Calculated properties

When Mg2Rh4SnGe (space group P4/mmm, tetragonal) is calculated with r2SCAN, the unit-cell volume is 117.5 Å³ and the number of formula units Z is 1.

When Rb2HfCl4Br2 (space group I4/m, tetragonal) is calculated with r2SCAN, the unit-cell volume is 566.9 Å³ and the number of formula units Z is 2.

When CsPbAlO4 (space group I-4, tetragonal) is calculated with PBE, the unit-cell volume is 301.7 Å³, the number of formula units Z is 2 and the volume per atom is 21.55 Å³.

We ran r2SCAN on LuZnAsO (space group R-3m, rhombohedral) and found that its unit-cell volume (hexagonal axes, Z = 6) is 400.6 Å³.

When HfZr4C4 (space group P-1, triclinic) is calculated with r2SCAN, the unit-cell volume is 259.9 Å³ and the number of formula units Z is 2.

When RbO3Br (space group R3m, rhombohedral) is calculated with MACE-MPA-0 (machine-learned potential) (remark: doubtful: it relaxed to a cell whose proportions differ from the given one's by over 8%), the unit-cell volume (hexagonal axes) is 307.0 Å³ and the number of atoms in the cell is 15.

When BaBe(PO4)F (space group Cc) is calculated with r2SCAN, the unit-cell volume is 398.4 Å³, the number of atoms in the cell is 32 and the volume per atom is 12.45 Å³.

We ran vdW-DF3-opt1 on Cs2NaNbSe4 (space group I-42m, tetragonal) and found that its unit-cell volume (Z = 2) is 534.2 Å³ and its volume per atom is 33.39 Å³.

We ran SCAN on SrNi2As2 (space group I4/mmm) and found that its unit-cell volume is 177.7 Å³, its number of atoms in the cell is 10 and its volume per atom is 17.77 Å³.

When TlB3O5 (space group C2/c, monoclinic) is calculated with r²SCAN+rVV10, the unit-cell volume is 764.6 Å³ and the number of formula units Z is 8.

We ran r2SCAN on AuSn3Se2 (space group I4/mmm) and found that its unit-cell volume (Z = 2) is 301.9 Å³.

When Rb4PbP2 (space group R-3m, rhombohedral) is calculated with MACE-MPA-0 (machine-learned potential), the unit-cell volume (hexagonal axes) is 941.4 Å³, the number of atoms in the cell is 21 and the volume per atom is 44.83 Å³.